With r2SCAN, we obtain for a disordered solid solution of MgxZn1−xV2O6 (x = 0.857) (C2/m, No. 12) an alloy mixing energy E_mix of 0.2 meV atom⁻¹, a solid-solution interaction parameter W of 0.014 eV per shared site, a ρ of 3.75 g/cm^3 and a departure of the cell volume from Vegard's law (positive if larger) of -0.1 %.
Calculations on Ba2LaRhO6 (C2/m) with r2SCAN yield a heat of formation of -2.5 eV per atom.
With r2SCAN+rVV10, we obtain for C18H42N4O4 (P-1, No. 2) a cell volume per atom of 7 A^3/atom.
Calculations on K2Na4BiSb (P-6m2, No. 187) with r2SCAN+rVV10 shifted to the HSE06 gap yield a calculated absorption onset energy minus bandgap of 0.11 eV, a lowest photon energy with direct absorption coefficient α_dir ≥ 10 μm⁻¹ of 1.82 eV, a 589 nm absorption coefficient due to k-conserving transitions of 26 per μm and a limiting efficiency of a 0.5-micrometre-thick solar cell based on the direct absorption spectrum of 12.1 %.
With HSE06, we obtain for ScGaCr2O6 (R3, No. 146) a magnitude of the largest Cr magnetic moment within atomic spheres of 2.48 μ_B.
Calculations on TiRhIrIn (I-4m2, No. 119) with r2SCAN yield a real part of the dielectric constant at a wavelength of 633 nm of 14 and an imaginary part of the dielectric function at 633 nm of 28.
With r2SCAN+U, we obtain for CaFe3O5 (Cmcm, No. 63) (300 K) a Λ_median of heat-carrying phonons of 21 nm, a median phonon group velocity (heat-carrying modes) of 3.5 km s⁻¹ and a median lifetime of heat-carrying phonons of 5.3 ps.
With r2SCAN, we obtain for layered LiRhO2 (R-3m) a Li RMS displacement per axis at 0 K of 0.099 Å, a Rh RMS displacement per axis at 0 K of 0.030 Å and an O RMS displacement per axis at 0 K of 0.052 Å.
Calculations on MnNi3 (Pmmn) with r2SCAN yield a (ρλ)_max (worst transport axis) of 10.5 ×10⁻¹⁶ Ω m² and a spin polarization P of the electric current of 65 %.
With r2SCAN with HSE06 band edges, we obtain for a Li_Sr center in Sr2Bi2O7 (Imma, No. 74) (Wyck. 4a, frac. coords. 0 0 0) a number of unpaired electrons in the +1 charge state of 0.00, a number of unpaired electrons in the 0 charge state of 1 and a number of unpaired electrons in the -1 charge state of 0.00.
With r2SCAN, we obtain for Fe2NiGaN (P4/mmm) a real part of the dielectric constant at a wavelength of 633 nm of 8.2 and an imaginary part of the dielectric function at 633 nm of 23.
With r2SCAN+rVV10, we obtain for Cs2Sc2HfTe6 (C2/m, No. 12) an average QTAIM charge of Cs of 0.78 e, an average QTAIM charge of Sc of 1.70 e, an average QTAIM charge of Hf of 1.90 e and an average QTAIM charge of Te of -1.14 e.
With HSE06, we obtain for Mg8Hf3ZrPb4 (I4/mmm, No. 139) an electronic density of states near the Fermi level (within about 0.4 eV) of 0.389 states/eV per atom and an energy of mixing ΔE_mix (reference states: Mg2HfPb and Mg2ZrPb, both in space group P4/mmm) of -0.916 meV atom⁻¹.
With r2SCAN, we obtain for Hf3CoIrCuAl3 (P-6) a net magnetization of 0.1 μ_B/atom.
With r2SCAN, we obtain for Rb2CaMgF6 (Fm-3m) a CBM effective mass of 0.49 m₀.
Calculations on CoRh2Ga3 (P4/mmm) with r2SCAN yield a K_0 of 196 GPa.
With r2SCAN+rVV10, we obtain for Rb2NaInCl6 (Fm-3m) an average QTAIM charge of Rb of 0.89 e, an average QTAIM charge of Na of 0.88 e, an average QTAIM charge of In of 1.77 e and an average QTAIM charge of Cl of -0.74 e.
With r2SCAN+rVV10, we obtain for In2HfI4Br2 (C2/m, No. 12) a hole eff. mass (3° from c) of 0.51 m₀, a m_h* along b of 1.1 m₀ and a hole mass 3° off the bc-plane normal of 1.4 m₀.
With r2SCAN, we obtain for Sr2Pd5Cu5 (Pmmm, No. 47) an elastic modulus c44 of 43.7 GPa, an elastic modulus c55 of 51.9 GPa and an elastic modulus c66 of 50.3 GPa.
With r2SCAN, we obtain for HfZnSi2 (Pmma, No. 51) a heat of formation of -0.4 eV per atom.
With r2SCAN, we obtain for SrPdAu4 (F-43m) a N(E_F) of 0.22 per eV per atom.
Calculations on Hf3Rh4Si4 (Immm, No. 71) with r2SCAN yield a cell volume per atom of 15 A^3/atom.
Calculations on C18H6F18N2 (P-1, No. 2) with r2SCAN+rVV10 yield an occupation n_2p per F atom of 5.2 and a normalized first moment of the occupied F 2p projected density of states about the VBM of -5.75 eV.
With r2SCAN, we obtain for Rb2SeO4 (Pnma) a splitting of the top two valence bands of 0.00 eV.